Simulation summary

formula, space group, case, method, result, measured
ramsdellite titanium dioxide, -, -, DFT-r2SCAN, photon energy at which the absorption coefficient reaches 10 μm⁻¹ 3.371 eV; refractive index at 589 nm 2.613; Im(ñ) at 589 nm 0.000; refractive index at 193 nm 2.041, TiO2 (phase not stated): refractive index 2.71 (polymorph)
Ga2Te3, I41md, -, TPSS, photon energy at which the absorption coefficient reaches 10 μm⁻¹ 2.261 eV; reflectance R at λ = 589 nm 30.89 %; refractive index at 589 nm 3.475; Im(ñ) at 589 nm 0.296; refractive index at 193 nm 1.367; Im(ñ) at 193 nm 2.111, -
AgGaTe2, P-4m2, -, DFT-r2SCAN, photon energy at which the absorption coefficient reaches 10 μm⁻¹ 1.443 eV; reflectance R at λ = 589 nm 27.11 %; refractive index at 589 nm 2.987; Im(ñ) at 589 nm 0.703; refractive index at 193 nm 1.552; Im(ñ) at 193 nm 2.238, "AgGaTe2 (chalcopyrite, I-42d): refractive index 3.3"
AgV2O6, "P-1, #2", -, DFT-r2SCAN, photon energy at which the absorption coefficient reaches 10 μm⁻¹ 1.957 eV; reflectance R at λ = 589 nm 25.79 %; refractive index at 589 nm 2.897; Im(ñ) at 589 nm 0.653; refractive index at 193 nm 1.537; Im(ñ) at 193 nm 1.483, -
SnO, Pca21, -1.5% uniaxial strain along [100], r2SCAN+rVV10, photon energy at which the absorption coefficient reaches 10 μm⁻¹ 2.876 eV; reflectance R at λ = 589 nm 23.66 %; refractive index at 589 nm 2.894; Im(ñ) at 589 nm 0.000; refractive index at 193 nm 1.524; Im(ñ) at 193 nm 1.250, unstrained SnO (P4/nmm): refractive index 2.78 (at 589 nm)
PbSrPI, "Pmm2, #25", -, DFT-HSE06, photon energy at which the absorption coefficient reaches 10 μm⁻¹ 2.064 eV; reflectance R at λ = 589 nm 29.28 %; refractive index at 589 nm 3.242; Im(ñ) at 589 nm 0.585; refractive index at 193 nm 1.400; Im(ñ) at 193 nm 1.389, -
Ti4Rh4AsP3, P-43m, -, DFT-r2SCAN, photon energy at which the absorption coefficient reaches 10 μm⁻¹ 2.209 eV; reflectance R at λ = 589 nm 49.09 %; refractive index at 589 nm 5.678; Im(ñ) at 589 nm 0.135; refractive index at 193 nm 2.597; Im(ñ) at 193 nm 2.266, -
Sn2Cd2S3Te, "Cm, #8", on the lattice of Pb2Sn2S3Te, DFT-HSE06, photon energy at which the absorption coefficient reaches 10 μm⁻¹ 1.719 eV; reflectance R at λ = 589 nm 50.20 %; refractive index at 589 nm 4.966; Im(ñ) at 589 nm 2.072; refractive index at 193 nm 1.287; Im(ñ) at 193 nm 1.864, -
Zn2C, Fm-3m, -, B3LYP, photon energy at which the absorption coefficient reaches 10 μm⁻¹ 2.094 eV; reflectance R at λ = 589 nm 33.10 %; refractive index at 589 nm 3.643; Im(ñ) at 589 nm 0.474; refractive index at 193 nm 2.408; Im(ñ) at 193 nm 2.368, -
zinc silicon phosphide (ZnSiP2), "Pna2_1, #33", +1.5% uniaxial strain along [100], r2SCANh, photon energy at which the absorption coefficient reaches 10 μm⁻¹ 3.426 eV; reflectance R at λ = 589 nm 27.54 %; refractive index at 589 nm 3.208; Im(ñ) at 589 nm 0.000; refractive index at 193 nm 2.214; Im(ñ) at 193 nm 2.908, "unstrained ZnSiP2 (I-42d): refractive index 3.06 (at 900 nm, in the basal plane, 300 K)"
Al4S2Se3Te, "Pm, #6", -, mTASK, photon energy at which the absorption coefficient reaches 10 μm⁻¹ 4.024 eV; reflectance R at λ = 589 nm 18.60 %; refractive index at 589 nm 2.512; Im(ñ) at 589 nm 0.099; refractive index at 193 nm 3.086; Im(ñ) at 193 nm 1.338, -
Kr, R-3m, -, HSE06+D3, photon energy at which the absorption coefficient reaches 10 μm⁻¹ 9.230 eV; reflectance R at λ = 589 nm 2.226 %; refractive index at 589 nm 1.351; Im(ñ) at 589 nm 0.000; refractive index at 193 nm 1.428; Im(ñ) at 193 nm 0.000, "Kr (solid, Fm-3m): refractive index 1.346 (at 546.1 nm, solid at the triple point)"
copper zinc germanium sulfide (Cu2ZnGeS4), "Ama2, #40", -1% biaxial strain in the (001) plane, DFT-PBEsol, photon energy at which the absorption coefficient reaches 10 μm⁻¹ 1.351 eV; reflectance R at λ = 589 nm 28.82 %; refractive index at 589 nm 3.062; Im(ñ) at 589 nm 0.842; refractive index at 193 nm 2.298; Im(ñ) at 193 nm 2.112, "unstrained Cu2ZnGeS4 (phase not stated): refractive index 2.65 (at 886 nm, at photon energy 1.4 eV)"
Mg2Ti2Ir2InAl, P-4m2, -1% biaxial strain in the (001) plane, HSEsol, photon energy at which the absorption coefficient reaches 10 μm⁻¹ 1.857 eV; reflectance R at λ = 589 nm 53.37 %; refractive index at 589 nm 6.065; Im(ñ) at 589 nm 1.452; refractive index at 193 nm 1.706; Im(ñ) at 193 nm 2.767, -
HfSn4S4Se6, P3m1, +2% biaxial strain in the (0001) plane, r2SCAN+rVV10, photon energy at which the absorption coefficient reaches 10 μm⁻¹ 2.026 eV; reflectance R at λ = 589 nm 32.72 %; refractive index at 589 nm 3.576; Im(ñ) at 589 nm 0.565; refractive index at 193 nm 2.062; Im(ñ) at 193 nm 2.595, -
MgCuAgSiSe4, "I-4, #82", -, DFT-HSE06, photon energy at which the absorption coefficient reaches 10 μm⁻¹ 3.238 eV; reflectance R at λ = 589 nm 19.69 %; refractive index at 589 nm 2.593; Im(ñ) at 589 nm 0.074; refractive index at 193 nm 2.404; Im(ñ) at 193 nm 1.449, -
SO3, P21/c, -, rev-vdW-DF2, photon energy at which the absorption coefficient reaches 10 μm⁻¹ 6.040 eV; reflectance R at λ = 589 nm 7.924 %; refractive index at 589 nm 1.784; Im(ñ) at 589 nm 0.000; refractive index at 193 nm 2.450; Im(ñ) at 193 nm 0.266, -
Al3BNP3, Cm, -, DFT-HSE06, photon energy at which the absorption coefficient reaches 10 μm⁻¹ 3.131 eV; reflectance R at λ = 589 nm 26.31 %; refractive index at 589 nm 3.105; Im(ñ) at 589 nm 0.061; refractive index at 193 nm 2.580; Im(ñ) at 193 nm 2.781, -
Hg3GeO4, P1, -, HLE17, photon energy at which the absorption coefficient reaches 10 μm⁻¹ 2.686 eV; reflectance R at λ = 589 nm 17.54 %; refractive index at 589 nm 2.441; Im(ñ) at 589 nm 0.000; refractive index at 193 nm 1.683; Im(ñ) at 193 nm 0.837, -
RuBaO4, "I4_1/amd, #141", -, DFT-r2SCAN, photon energy at which the absorption coefficient reaches 10 μm⁻¹ 3.347 eV; reflectance R at λ = 589 nm 13.29 %; refractive index at 589 nm 2.147; Im(ñ) at 589 nm 0.037; refractive index at 193 nm 1.642; Im(ñ) at 193 nm 1.045, -
CdNa2CsF5, "Immm, #71", -, DFT-HSE06, photon energy at which the absorption coefficient reaches 10 μm⁻¹ 7.725 eV; reflectance R at λ = 589 nm 3.146 %; refractive index at 589 nm 1.431; Im(ñ) at 589 nm 0.000; refractive index at 193 nm 1.559; Im(ñ) at 193 nm 0.000, -